Simulation summary

- Ga2 Rh3 Sc2 in No. 12: DFT (r2SCAN) Im ε_inter at ħω = 3 eV 12, Im ε_inter at ħω = 5 eV 12
- Ag2 Ge1 Sr2 in No. 12: DFT (r2SCAN) Im ε_inter at ħω = 0.5 eV 48, Im ε_inter at ħω = 0.75 eV 39, Im ε_inter at ħω = 1 eV 27, Im ε_inter at ħω = 1.25 eV 18, Im ε_inter at ħω = 1.5 eV 16, Im ε_inter at ħω = 2 eV 13
- Hf1 Pd1 Pt1 Sc1 in No. 216: DFT (r2SCAN) Im ε_inter at ħω = 0.5 eV 100, Im ε_inter at ħω = 0.75 eV 30, Im ε_inter at ħω = 1 eV 13, Im ε_inter at ħω = 1.25 eV 8.5, Im ε_inter at ħω = 1.5 eV 8.8, Im ε_inter at ħω = 2 eV 6.9
- ZrPd3Au2 in Cmmm: DFT (r2SCAN) Im ε_inter at ħω = 3 eV 21, Im ε_inter at ħω = 5 eV 6.8
- Ag3 Ga9 In1 in No. 12: DFT (r2SCAN) Im ε_inter at ħω = 3 eV 7.9, Im ε_inter at ħω = 5 eV 2.3
- Co1 Ga4 Ge2 Y2 in No. 139: DFT (r2SCAN) Im ε_inter at ħω = 3 eV 21, Im ε_inter at ħω = 5 eV 10
- Ge2 Nd1 Pt2 in No. 139: DFT (r2SCAN) Im ε_inter at ħω = 3 eV 10, Im ε_inter at ħω = 5 eV 9.0
- As1 Ge1 Mo1 in No. 12: DFT (r2SCAN) Im ε_inter at ħω = 0.5 eV 22, Im ε_inter at ħω = 0.75 eV 18, Im ε_inter at ħω = 1 eV 15, Im ε_inter at ħω = 1.25 eV 18, Im ε_inter at ħω = 1.5 eV 17, Im ε_inter at ħω = 2 eV 15
- Cr1 Pd1 Rh2 in No. 123: DFT (r2SCAN) Im ε_inter at ħω = 3 eV 19, Im ε_inter at ħω = 5 eV 5.9
- Au1 Bi2 Te1 in No. 166: r2SCAN+rVV10 Im ε_inter at ħω = 0.5 eV 92, Im ε_inter at ħω = 0.75 eV 41, Im ε_inter at ħω = 1 eV 39, Im ε_inter at ħω = 1.25 eV 24, Im ε_inter at ħω = 1.5 eV 28, Im ε_inter at ħω = 2 eV 13
- BaSr3In4 in P4/mmm: DFT (r2SCAN) Im ε_inter at ħω = 3 eV 5.0, Im ε_inter at ħω = 5 eV 4.2
- SrLa4P5 in Immm: r2SCAN+rVV10 Im ε_inter at ħω = 3 eV 5.3, Im ε_inter at ħω = 5 eV 6.7
- Ge1 Ni1 Ti1 in No. 62: DFT (r2SCAN) Im ε_inter at ħω = 0.5 eV 38, Im ε_inter at ħω = 0.75 eV 48, Im ε_inter at ħω = 1 eV 47, Im ε_inter at ħω = 1.25 eV 34, Im ε_inter at ħω = 1.5 eV 27, Im ε_inter at ħω = 2 eV 24
- Cu3 Ga1 Pd12 in No. 123: DFT (r2SCAN) Im ε_inter at ħω = 0.5 eV 99, Im ε_inter at ħω = 0.75 eV 49, Im ε_inter at ħω = 1 eV 37, Im ε_inter at ħω = 1.25 eV 28, Im ε_inter at ħω = 1.5 eV 24, Im ε_inter at ħω = 2 eV 17
- Al1 Hf3 Mn2 in No. 123: DFT (r2SCAN) Im ε_inter at ħω = 0.5 eV 27, Im ε_inter at ħω = 0.75 eV 24, Im ε_inter at ħω = 1 eV 15, Im ε_inter at ħω = 1.25 eV 15, Im ε_inter at ħω = 1.5 eV 17, Im ε_inter at ħω = 2 eV 25
- Ca1 Cu2 Ga1 in No. 166: DFT (r2SCAN) Im ε_inter at ħω = 0.5 eV 33, Im ε_inter at ħω = 0.75 eV 10, Im ε_inter at ħω = 1 eV 10, Im ε_inter at ħω = 1.25 eV 15, Im ε_inter at ħω = 1.5 eV 14, Im ε_inter at ħω = 2 eV 5.0
- Ir2 Sc2 Zn1 in No. 71: DFT (r2SCAN) Im ε_inter at ħω = 0.5 eV 37, Im ε_inter at ħω = 0.75 eV 50, Im ε_inter at ħω = 1 eV 31, Im ε_inter at ħω = 1.25 eV 21, Im ε_inter at ħω = 1.5 eV 17, Im ε_inter at ħω = 2 eV 15
- Fe1 Nb3 in No. 223: DFT (r2SCAN) Im ε_inter at ħω = 3 eV 16, Im ε_inter at ħω = 5 eV 11
- Y4InAlO in Cmcm: DFT (r2SCAN) Im ε_inter at ħω = 0.5 eV 24, Im ε_inter at ħω = 0.75 eV 37, Im ε_inter at ħω = 1 eV 35, Im ε_inter at ħω = 1.25 eV 36, Im ε_inter at ħω = 1.5 eV 21, Im ε_inter at ħω = 2 eV 13
- In in No. 166: DFT (r2SCAN) Im ε_inter at ħω = 0.5 eV 145, Im ε_inter at ħω = 0.75 eV 93, Im ε_inter at ħω = 1 eV 59, Im ε_inter at ħω = 1.25 eV 44, Im ε_inter at ħω = 1.5 eV 27, Im ε_inter at ħω = 2 eV 10
- Ca6 Se8 Y1 in No. 225: r2SCAN+rVV10 Im ε_inter at ħω = 0.5 eV 18, Im ε_inter at ħω = 0.75 eV 3.5, Im ε_inter at ħω = 1 eV 2.5, Im ε_inter at ħω = 1.25 eV 1.4, Im ε_inter at ħω = 1.5 eV 0.14, Im ε_inter at ħω = 2 eV 0.02
- As4 Mg2 Ra3 in No. 12: r2SCAN+rVV10 Im ε_inter at ħω = 0.5 eV 0.73, Im ε_inter at ħω = 0.75 eV 0.85, Im ε_inter at ħω = 1 eV 0.80, Im ε_inter at ħω = 1.25 eV 1.0, Im ε_inter at ħω = 1.5 eV 1.5, Im ε_inter at ħω = 2 eV 2.9
- Al1 Ba1 Mg1 Zn2 in No. 119: DFT (r2SCAN) Im ε_inter at ħω = 0.5 eV 39, Im ε_inter at ħω = 0.75 eV 38, Im ε_inter at ħω = 1 eV 37, Im ε_inter at ħω = 1.25 eV 29, Im ε_inter at ħω = 1.5 eV 19, Im ε_inter at ħω = 2 eV 22
- Ru3 W1 in No. 44: DFT (r2SCAN) Im ε_inter at ħω = 0.5 eV 109, Im ε_inter at ħω = 0.75 eV 67, Im ε_inter at ħω = 1 eV 45, Im ε_inter at ħω = 1.25 eV 44, Im ε_inter at ħω = 1.5 eV 42, Im ε_inter at ħω = 2 eV 42
- Al1 Ga2 Rh1 in No. 63: DFT (r2SCAN) Im ε_inter at ħω = 0.5 eV 37, Im ε_inter at ħω = 0.75 eV 18, Im ε_inter at ħω = 1 eV 18, Im ε_inter at ħω = 1.25 eV 23, Im ε_inter at ħω = 1.5 eV 24, Im ε_inter at ħω = 2 eV 22
- B2 Rh5 Sc3 in No. 127: DFT (r2SCAN) Im ε_inter at ħω = 0.5 eV 44, Im ε_inter at ħω = 0.75 eV 32, Im ε_inter at ħω = 1 eV 36, Im ε_inter at ħω = 1.25 eV 28, Im ε_inter at ħω = 1.5 eV 23, Im ε_inter at ħω = 2 eV 15
- Mg4Bi in I4/m: DFT (r2SCAN) Im ε_inter at ħω = 0.5 eV 70, Im ε_inter at ħω = 0.75 eV 71, Im ε_inter at ħω = 1 eV 52, Im ε_inter at ħω = 1.25 eV 55, Im ε_inter at ħω = 1.5 eV 43, Im ε_inter at ħω = 2 eV 24
- Sr2CaLaO4 in P2/m: DFT (r2SCAN) Im ε_inter at ħω = 3 eV 0.42, Im ε_inter at ħω = 5 eV 0.98
- Ba1 In2 Pt2 in No. 139: DFT (r2SCAN) Im ε_inter at ħω = 3 eV 9.6, Im ε_inter at ħω = 5 eV 4.8
- ScTi2GaC in P4/mmm: DFT (r2SCAN) Im ε_inter at ħω = 3 eV 18, Im ε_inter at ħω = 5 eV 11
- C24H12Cl4N4O2S8 in P-1: r2SCAN+rVV10 Im ε_inter at ħω = 0.5 eV 0.09, Im ε_inter at ħω = 0.75 eV 0.06, Im ε_inter at ħω = 1 eV 0.04, Im ε_inter at ħω = 1.25 eV 1.2, Im ε_inter at ħω = 1.5 eV 2.0, Im ε_inter at ħω = 2 eV 0.17
- Ga4 In3 in No. 139: DFT (r2SCAN) Im ε_inter at ħω = 0.5 eV 215, Im ε_inter at ħω = 0.75 eV 72, Im ε_inter at ħω = 1 eV 50, Im ε_inter at ħω = 1.25 eV 50, Im ε_inter at ħω = 1.5 eV 40, Im ε_inter at ħω = 2 eV 15